* Pb2SnTiO6 (Pmm2): DFT-PBE volume of the conventional unit cell (10 atoms) 148.8 Å³, volume per atom 14.88 Å³
* Ca2YN2 (P-3m1, no. 164): DFT-r2SCAN volume of the conventional unit cell (Z = 1) 99.70 Å³
* Mn4PtPd2Ni3 (P4mm): DFT-HSE06 (remark: doubtful: it relaxed to a cell whose proportions differ from the given one's by over 8%) volume of the conventional unit cell 140.9 Å³, number of atoms in the cell 10, volume per atom 14.09 Å³
* Cr3PO7 (R3m, no. 160): PET-OMat-S (machine-learned potential) volume of the conventional unit cell (hexagonal axes, 33 atoms) 396.0 Å³, volume per atom 12.00 Å³
* CaCuSn (P4/nmm, no. 129): DFT-r2SCAN volume of the conventional unit cell (6 atoms) 139.2 Å³
* RbReCl6 (R-3, no. 148): DFT-r2SCAN volume of the conventional unit cell (hexagonal axes) 649.9 Å³, number of formula units Z 3
* BaSrHf2O6 (P4/mmm, no. 123): MACE-MPA-0+D3(BJ) (machine-learned potential) volume of the conventional unit cell 143.0 Å³, number of formula units Z 1
* Au2RhIn (P4/mmm, no. 123): DFT-r2SCAN volume of the conventional unit cell (12 atoms) 206.3 Å³, volume per atom 17.19 Å³
* Fe5CoPtCu (P4/mmm, no. 123): DFT-PBEsol volume of the conventional unit cell (Z = 1) 93.88 Å³
* Cs2HgCl4 (Pnma, no. 62): rev-vdW-DF2 volume of the conventional unit cell 981.7 Å³, number of formula units Z 4, volume per atom 35.06 Å³
* LaScAl2O6 (Fm-3m, no. 225): RPBE volume of the conventional unit cell (40 atoms) 429.8 Å³
* KTaMoO6 (P3): DFT-r2SCAN volume of the conventional unit cell (Z = 1) 140.1 Å³, volume per atom 15.57 Å³
* Hf3Fe3Pb2Ge (P-6, no. 174): SevenNet-0 (machine-learned potential) volume of the conventional unit cell (9 atoms) 162.1 Å³
* Pb3STeSe (C2/m, no. 12): DFT-r2SCAN volume of the conventional unit cell (Z = 4) 725.2 Å³, volume per atom 30.22 Å³
* La6WO12 (R-3, no. 148): DFT-r2SCAN volume of the conventional unit cell (hexagonal axes, 57 atoms) 913.7 Å³
* C8H8Ag2CoN6O11 (P-1, no. 2): r²SCAN+rVV10 volume of the conventional unit cell 721.4 Å³, number of atoms in the cell 72
* TiNb3B4 (Cm, no. 8): DFT-PBEsol volume of the conventional unit cell 176.2 Å³, number of atoms in the cell 16
* Rb2Mg2O3 (I213): DFT-HSE06 volume of the conventional unit cell (Z = 4) 624.7 Å³, volume per atom 22.31 Å³
* Au3Mg (I4/mmm, no. 139): DFT-r2SCAN volume of the conventional unit cell (Z = 2) 138.4 Å³
* LaY2C3O9F3 (Amm2): DFT-PBEsol volume of the conventional unit cell 403.0 Å³, number of formula units Z 2
* Ti3SeBr7 (P3m1, no. 156): r²SCAN+rVV10 volume of the conventional unit cell 284.9 Å³, number of atoms in the cell 11
* InGa5BP7 (R3m, no. 160): GFN1-xTB (tight binding) volume of the conventional unit cell (hexagonal axes, 42 atoms) 898.0 Å³
* Sc3GeS2 (P-3m1, no. 164): DFT-r2SCAN volume of the conventional unit cell 113.5 Å³, number of atoms in the cell 6
* Ti2TaMo2 (R-3m, no. 166): MACE-MPA-0 (machine-learned potential) volume of the conventional unit cell (hexagonal axes, Z = 3) 246.3 Å³, volume per atom 16.42 Å³